Simulation summary

compound & theory & remark & result \\
\hline
cubic Cu$_3$NbS$_4$(110)/tetragonal CuGaS$_2$(110) & r²SCAN+rVV10 with HSE06 band edges & - & valence band offset (Cu$_3$NbS$_4$ relative to CuGaS$_2$) -0.0229 eV; conduction band offset (Cu$_3$NbS$_4$ relative to CuGaS$_2$) 0.372 eV \\
cubic LiBr(100)/orthorhombic Rh$_2$O$_3$(100) & r²SCAN+rVV10 with HSE06 band edges & - & valence band offset (LiBr relative to Rh$_2$O$_3$) -1.59 eV; conduction band offset (LiBr relative to Rh$_2$O$_3$) 1.98 eV \\
Fm-3m MgS(100) on R-3m Sr3P2O8(01-12) & r²SCAN+rVV10 with HSE06 band edges & - & valence band offset (MgS relative to Sr$_3$P$_2$O$_8$) 2.75 eV; conduction band offset (MgS relative to Sr$_3$P$_2$O$_8$) -0.95 eV \\
cubic La$_2$Hf$_2$O$_7$(110)/cubic GaP(110) & r²SCAN+rVV10 with HSE06 band edges & - & valence band offset (La$_2$Hf$_2$O$_7$ relative to GaP) -2.66 eV; conduction band offset (La$_2$Hf$_2$O$_7$ relative to GaP) 1.04 eV \\
rhombohedral NaBiO$_3$(0001)/tetragonal NiF$_2$(101) & r²SCAN+rVV10 with HSE06 band edges & - & valence band offset (NaBiO$_3$ relative to NiF$_2$) 1.57 eV; conduction band offset (NaBiO$_3$ relative to NiF$_2$) -1.78 eV \\
tetragonal GeO$_2$(100)/trigonal TiS$_2$(0001) & r²SCAN+rVV10 with HSE06 band edges & - & valence band offset (GeO$_2$ relative to TiS$_2$) -2.95 eV; conduction band offset (GeO$_2$ relative to TiS$_2$) 0.19 eV \\
P4/nmm PrSF(001) on F-43m InP(100), fit 2 & r²SCAN+rVV10 with HSE06 band edges & 4f levels left out & valence band offset (PrSF relative to InP) -1.62 eV; conduction band offset (PrSF relative to InP) -0.924 eV \\
P21/c XeF4(100) on P63mc CdS(10-10) & r²SCAN+rVV10 with HSE06 band edges & - & valence band offset (XeF$_4$ relative to CdS) -2.45 eV; conduction band offset (XeF$_4$ relative to CdS) 0.00291 eV \\